According to r2SCAN+rVV10, a Ti2AlC(0001)/MgSe2(100) stack (remark: this method failed a lab check: work of separation) has a work of separation of 3.59 J/m².
According to r2SCAN+rVV10, an YGa2(0001)/AlN(0001)A stack, fit 3 (remark: this method failed a lab check: work of separation) has a work of separation of 3.11 J/m².
At the r2SCAN+rVV10 level, a Pb2ZrTiO6(110) [perovskite (100)]/BaZrO3(100) stack shows a work of separation of 2.84 J/m², a shortest distance across of 1.94 Å and an interface dipole of 1.75 eV.
At the r2SCAN+rVV10 level, a BiCuS2(001)/SmSF(001) stack shows a work of separation of 0.407 J/m², a shortest distance across of 2.31 Å and an interface dipole of 0.221 eV.
According to r2SCAN+rVV10, a PtCoO2(11-20)/TaC(100) stack has a work of separation of 2.26 J/m², a shortest distance across of 2.15 Å and a contact potential of 1.26 eV.
At the r2SCAN+rVV10 level, a PtP2(100)/WSe2(0001) stack shows a work of separation of 0.357 J/m², a shortest distance across of 3.23 Å and an interface dipole of 0.366 eV.
According to r2SCAN+rVV10, a MnGa(001)/Ta(110) stack has a work of separation of 4.63 J/m² and a shortest distance across of 2.68 Å.
At the r2SCAN+rVV10 level, a TiGe2(010)/DyH2(111) stack shows a work of separation of 1.58 J/m², a shortest distance across of 2.02 Å and a contact potential of 1.70 eV.
According to r2SCAN+rVV10, a MgF2(110)/KCl(100) stack has a work of separation of 0.335 J/m², a shortest distance across of 2.81 Å and an interface dipole of 0.691 eV.
According to r2SCAN+rVV10, a Ba3Nb2O8(0001)/SrCO3(001) stack has a work of separation of 1.08 J/m², a shortest distance across of 2.41 Å and an interface dipole of -0.38 eV.
At the r2SCAN+rVV10 level, a MoB2(10-11)/CuInO2(01-12) stack (remark: this method failed a lab check: work of separation) shows a work of separation of 2.22 J/m².
At the r2SCAN+rVV10 level, a ScPt3(100)/CaS(100) stack, fit 2 (remark: this method failed a lab check: work of separation) shows a work of separation of 1.35 J/m².
At the r2SCAN+rVV10 level, P-3m1 NiTe2(0001) on Fd-3m HfMo2(111) shows a work of separation of 2.80 J/m², a shortest distance across of 2.63 Å and a contact potential of 1.02 eV.
At the r2SCAN+rVV10 level, a Ti3Se4(10-10)/Cu(110) stack shows a work of separation of 1.69 J/m², a shortest distance across of 2.53 Å and a contact potential of -0.896 eV.
At the r2SCAN+rVV10 level, an AuZn(110)/CdCN2(01-12) stack (remark: this method failed a lab check: work of separation) shows a work of separation of 0.872 J/m².
At the r2SCAN+rVV10 level, Fm-3m LiCl(100) on P43212 ZnP2(001) shows a work of separation of 0.289 J/m², a shortest distance across of 2.80 Å and an interface dipole of -0.316 eV.
At the r2SCAN+rVV10 level, F-43m GaSb(111)A on I222 Ag2BaSnSe4(010) shows a work of separation of 0.76 J/m², a shortest distance across of 2.40 Å and an interface dipole of -0.50 eV.
According to r2SCAN+rVV10, R-3m CdCN2(01-12) on Pnma YF3(010) has a work of separation of 0.565 J/m², a shortest distance across of 2.30 Å and an interface dipole of -0.418 eV.
At the r2SCAN+rVV10 level, Pnma GeS(100) on P-3m1 CaMg2N2(10-11) shows a work of separation of 0.90 J/m², a shortest distance across of 1.88 Å and an interface dipole of 1.66 eV.
At the r2SCAN+rVV10 level, Ta(110) on N-terminated Ta2N(−12−11) shows a work of separation of 4.62 J/m², a work of adhesion (at most twice the metal's surface energy) of 4.62 J/m², a contact angle of 52 degrees and a spacing of 1.24 Å.
According to r2SCAN+rVV10, a BaSe(100)/Sr2Sn(100) stack has a work of separation of 0.607 J/m², a shortest distance across of 2.99 Å and an interface dipole of -0.191 eV.
At the r2SCAN+rVV10 level, Fm-3m Pt(111) on P4/mmm TiAl(101) shows a work of separation of 5.95 J/m², a shortest distance across of 2.58 Å and a contact potential of 1.40 eV.
At the r2SCAN+rVV10 level, a Nb(110)/rhombohedral LaAlO3(10-14) stack (remark: this method failed a lab check: work of separation) shows a work of separation of 1.98 J/m².
According to r2SCAN+rVV10, a Cu(100)/ScS(100) stack has a work of separation of 1.63 J/m², a shortest distance across of 2.40 Å and a contact potential of 1.86 eV.
At the r2SCAN+rVV10 level, a FeAl3Si2(100)/LaCuOS(101) stack (remark: this method failed a lab check: work of separation) shows a work of separation of 1.33 J/m².
According to r2SCAN+rVV10, a CuGaS2(110)/CuAlS2(110) stack has a work of separation of 1.49 J/m², a shortest distance across of 2.26 Å and an interface dipole of -0.0677 eV.
At the r2SCAN+rVV10 level, W(110) on Li3PO4(110) (lithiophosphate structure) (remark: this method failed a lab check: a work of adhesion's change between two substrates) shows a work of separation of 0.59 J/m², a work of adhesion (at most twice the metal's surface energy) of 0.59 J/m² and a contact angle of 148 degrees.
According to r2SCAN+rVV10, a ScTe(10-10)/CaZn2P2(0001) stack (remark: this method failed a lab check: work of separation) has a work of separation of 0.266 J/m².
At the r2SCAN+rVV10 level, Rh(001) on tetragonal zirconia-structured ZrO2(001) (remark: this method failed a lab check: a work of adhesion's change between two substrates) shows a work of separation of 1.79 J/m², a work of adhesion (at most twice the metal's surface energy) of 1.79 J/m² and a contact angle of 115 degrees.
According to r2SCAN+rVV10, a MgSb2O6(100)/RuSi(100) stack has a work of separation of 2.51 J/m², a shortest distance across of 1.65 Å and an interface dipole of 1.18 eV.
At the r2SCAN+rVV10 level, Pnma YScO3(100) on Cmc21 HfGeTe4(010) shows a work of separation of 0.397 J/m², a shortest distance across of 2.54 Å and an interface dipole of -0.310 eV.
At the r2SCAN+rVV10 level, R-3 Pd20Te7(10-11) on Fm-3m Ag(111) shows a work of separation of 2.25 J/m², a shortest distance across of 2.66 Å and a contact potential of 0.263 eV.